Computed values

r2SCAN+rVV10 run on Hg₂SrBr₆ in C2/m, #12 finished: d_NN(Hg–Br) = 2.55 Å, d_NN(Sr–Br) = 3.06 Å
Boltzmann equation in r2SCAN run on La₂Sr₂O₅ in Cmce, #64 finished: relative coherence contribution to the lattice thermal conductivity at 300 K (BTE, r2SCAN) = 25.07 %, κ_L anisotropy (max/min) at 300 K from the r²SCAN phonon BTE = 1.22, lattice thermal conductivity along the least conductive direction at 300 K (BTE, r2SCAN) = 1.88 W/m-K, mean relative phonon linewidth at 300 K (r2SCAN) = 4.7 %, average κ_L at 300 K (BTE, r2SCAN) = 2.15 W/m-K
r2SCAN run on MoPt2-type Pt₂V finished: highest magnetic moment on any atom = 1.10 μB, saturation magnetisation μ_0M_s = 0.00 T, Fermi-level spin polarization magnitude = 0.00 %, energy by which FM order is favored over the best competing order = -49 meV per magnetic atom
r2SCAN run on Na2RuO4 in P21/c finished: average net Bader charge per Na atom = 0.89 e, average net Bader charge per Ru atom = 2.19 e, average net Bader charge per O atom = -0.99 e
r2SCAN shifted to the HSE06 gap run on SrC₂-II finished: static refractive index n(0) = 1.85, high-frequency dielectric constant ε_∞ = 3.44, real refractive index (589 nm) = 1.90, long-wavelength refractive-index anisotropy = 0.139, birefringence at 589 nm = 0.158, reciprocal dispersive power = 26
r2SCAN run on Ag4SeF in P21/m finished: unscreened Drude plasma energy = 2.38 eV, minimum unscreened plasma energy over polarizations = 1.57 eV, solar absorptance of an opaque sample = 68 %, visible light transmittance of a 10 nm film = 50 %, width of the hyperbolic region = 0.05 eV, absorptive part ε_2 of the interband dielectric function averaged from 800 to 2500 nm = 6.4
r2SCAN+rVV10 shifted to the HSE06 gap run on CsAgPuS3 in Cmcm finished: n (E ∥ a, λ = 589 nm) = 3.40, real part of the refractive index for E ∥ b at 589 nm = 2.39, RI at 589 nm (along c) = 4.33
r2SCAN run on glassy B₀.₆₇Si₀.₃₃O₁.₀₉N₀.₃₈ (remark: a learned potential made the glass) finished: dielectric constant κ (static) = 4.05